Formula; Space group; Method; Result
marcasite FeS2; Pnnm; PET-OMat-S (machine-learned potential); "unit cell volume 81.43 Å³; number of formula units Z 2"
Mg5TiAl2; C222; MACE-MPA-0 (machine-learned potential); unit cell volume (Z = 2) 318.5 Å³
LaSF; Pnma; r²SCAN+D3(BJ)+SOC; unit cell volume (12 atoms) 268.5 Å³
CsNbWO5F2; Pmn21; r²SCAN+rVV10; "unit cell volume 312.4 Å³; number of formula units Z 2; volume per atom 15.62 Å³"
MgAl; Pmma; r²SCAN; "unit cell volume 74.90 Å³; number of formula units Z 2"
Nb3Pd; Cmmm; GGA-PBEsol; unit cell volume (Z = 2) 133.4 Å³
Bi4Sb3Te; Pm; vdW-DF-cx; "unit cell volume 256.5 Å³; number of atoms in the cell 8"
Ti3BPb; Pm-3m; GGA-PBEsol; "unit cell volume (Z = 1) 79.71 Å³; volume per atom 15.94 Å³"
Cs2Np2O7; C2/m; r²SCAN+U; "unit cell volume 427.7 Å³; number of formula units Z 2"
TiCuAs; Pnma; r²SCAN; "unit cell volume (12 atoms) 173.0 Å³; volume per atom 14.42 Å³"
MgCdSeS; Pna21; r²SCAN; unit cell volume (16 atoms) 411.2 Å³
InSbS3; Cmc21; r²SCAN+D3(BJ); "unit cell volume 474.2 Å³; number of formula units Z 4; volume per atom 23.71 Å³"
CdZn2S2Te; P3m1; r²SCAN; "unit cell volume 146.7 Å³; number of atoms in the cell 6"
LuBiAl2O6; Fm-3m; GGA-PBEsol; "unit cell volume 405.0 Å³; number of atoms in the cell 40; volume per atom 10.12 Å³"
Hf3Ta2Ir3; P63/mcm; GGA-PBEsol; unit cell volume (16 atoms) 284.6 Å³
anatase TiO2; I41/amd; GFN1-xTB (tight binding); "unit cell volume 122.1 Å³; number of atoms in the cell 12"